Computed values

According to PET-MAD-S 1.6 (machine-learned potential), In3GaP4 (space group No. 8) has a cell volume of 388.8 Å³ and a number of atoms in the cell of 16.
At the r2SCAN level, Hf5Re3Hg3 (space group No. 107) shows a cell volume (22 atoms) of 423.3 Å³.
At the r2SCAN level, LaVZn2 (space group No. 123) (remark: not the ground state; doubtful) shows a cell volume of 79.97 Å³ and a number of atoms in the cell of 4.
At the r2SCAN level, BeAlF5 (space group No. 15) shows a cell volume of 299.3 Å³, a number of formula units Z of 4 and a volume per atom of 10.69 Å³.
According to PBEsol, Y2ScInN4 (space group No. 166) has a cell volume (hexagonal axes) of 313.5 Å³, a number of atoms in the cell of 24 and a volume per atom of 13.06 Å³.
At the r2SCAN level, Li2Ga2SeS3 (space group No. 5) shows a cell volume of 331.8 Å³, a number of formula units Z of 2 and a volume per atom of 20.73 Å³.
At the MACE-MPA-0 (machine-learned potential) level, TiRuO4 (space group P-421m) shows a cell volume (Z = 2) of 129.8 Å³.
At the PBEsol level, Cu2GaAlO4 (space group P-3m1) shows a cell volume of 84.94 Å³ and a number of formula units Z of 1.
At the PET-OMat-S (machine-learned potential) level, CsNa2AsSe4 (space group No. 121) shows a cell volume (16 atoms) of 536.3 Å³.
According to HSE06, LiSeAsS (space group No. 8) has a cell volume of 163.1 Å³ and a number of formula units Z of 2.
According to PBEsol, Hf2MoTiO8 (space group C222) has a cell volume of 307.8 Å³, a number of atoms in the cell of 24 and a volume per atom of 12.83 Å³.
According to LAK, HfBi (space group No. 194) has a cell volume (Z = 4) of 218.1 Å³ and a volume per atom of 27.27 Å³.
At the PET-OMat-S (machine-learned potential) level, Sr2Mn4GaSi3 (space group No. 38) shows a cell volume of 366.9 Å³ and a number of formula units Z of 2.
At the r2SCAN level, BaCa2Si3O9 (space group P-1) shows a cell volume of 398.7 Å³ and a number of formula units Z of 2.
According to r2SCAN, PtZnSi (space group No. 62) has a cell volume of 195.0 Å³ and a number of formula units Z of 4.
At the r2SCAN level, Hf3ZrPd4Ge4 (space group No. 8) shows a cell volume of 420.4 Å³, a number of atoms in the cell of 24 and a volume per atom of 17.52 Å³.